Simulation summary

1. AlTiPt$_6$ (P4/mmm): PBEsol lowest zone-centre optic mode frequency (negative when imaginary) 87.01 cm^-1, basal-plane ρ$_e$-ph at 300 K 27.79 μΩ·cm, 300 K lattice-scattering resistivity along c 26.98 μΩ·cm, EPC constant λ 0.240, electron mean free path λ (300 K) 7.009 nm
2. Al2IBr (C2/m), on the lattice of Ga2IBr: r2SCAN+D3(BJ) lowest zone-centre optic mode frequency (negative when imaginary) -34.62 cm^-1
3. LiBaAs (P4/nmm): PBEsol lowest zone-centre optic mode frequency (negative when imaginary) 68.56 cm^-1
4. Cd$_2$GeTe$_4$ (I$\bar{4}$): r²SCAN lowest zone-centre optic mode frequency (negative when imaginary) 43.81 cm^-1
5. CaPbCdO$_2$Cl$_2$ (Cm): r²SCAN lowest zone-centre optic mode frequency (negative when imaginary) 64.71 cm^-1, mean high-frequency relative permittivity 3.900, directionally averaged long-wavelength refractive index 1.975
6. Mn$_2$Ga$_2$S$_5$ (P$\bar{3}$m1): rVV10 (remark: not the ground state) lowest zone-centre optic mode frequency (negative when imaginary) 35.55 cm^-1
7. Mg$_3$Zn$_2$Sn (P4/mmm): HSE06 lowest zone-centre optic mode frequency (negative when imaginary) 62.08 cm^-1
8. LaYAg$_2$ (Fm$\bar{3}$m): PET-OMat-S (machine-learned potential) lowest zone-centre optic mode frequency (negative when imaginary) 59.25 cm^-1
9. YZrSb (P4/nmm): HSE06 lowest zone-centre optic mode frequency (negative when imaginary) 91.34 cm^-1
10. pyrite-type PbO2 (Pa-3): SG4 lowest zone-centre optic mode frequency (negative when imaginary) -43.48 cm^-1
11. Li$_2$GaRhO$_4$ (P2/m), same cell size and shape as Li$_2$InRhO$_4$: PBEsol (remark: doubtful: two programs disagree under PBEsol) lowest zone-centre optic mode frequency (negative when imaginary) -29.32 cm^-1
12. PdNiGe (P4/nmm), +1.5% axial strain along [110] at fixed cross-section: HSE06 lowest zone-centre optic mode frequency (negative when imaginary) 100.6 cm^-1
13. Ti$_2$TaMo (P4/mmm): MACE-MPA-0 (machine-learned potential) lowest zone-centre optic mode frequency (negative when imaginary) 91.22 cm^-1
14. BaCaS$_2$ (R$\bar{3}$m), ε$_{biax}$ = +0.8% in the (0001) plane: PET-MAD-S 1.6 (machine-learned potential) lowest zone-centre optic mode frequency (negative when imaginary) 107.2 cm^-1
15. Bi3SbS4Br4 (P1), -1.2% biaxial strain in the (100) plane: r2SCAN+D3(BJ) lowest zone-centre optic mode frequency (negative when imaginary) 37.37 cm^-1
16. Sc$_4$AsTe$_4$ (C2/m): PET-OMat-S (machine-learned potential) lowest zone-centre optic mode frequency (negative when imaginary) 63.24 cm^-1